Calculated properties

r2SCAN meta-GGA run on Ca2Pd4Zn3 [Cmce] finished: resistivity times mean free path along worst axis = 23.5 ×10⁻¹⁶ Ω m²
r2SCAN+U run on RbVOF3 [Pbam] finished: elastic constant (C11) = 45.3 GPa, elastic constant (C12) = 23.2 GPa, elastic constant (C13) = 21.2 GPa, elastic constant (C22) = 40.4 GPa, elastic constant (C23) = 18.0 GPa, elastic constant (C33) = 141 GPa
r2SCAN meta-GGA run on La3Mg4In4 [Immm] finished: unscreened plasma energy of free electrons = 2.41 eV, least unscreened plasma energy over polarisations = 1.72 eV, lowest plasmon = 11.56 eV, plasmonic quality −ε1/ε2 at 633 nm = 0.05, sunlight absorbed by an opaque piece = 43 %, daylight through a 10 nm film = 18 %
r2SCAN+U run on BaMgCoF6 [C2/c], (112) surface, ending in 4 F over MgCo, from the bulk band edges finished: surface ionization energy = 6.32 eV